Ca2AuCu (P4/mmm, tetragonal) / r2SCAN+SOC / unit cell volume: 90.47 Å³ / number of atoms in the cell: 4 / volume per atom: 22.62 Å³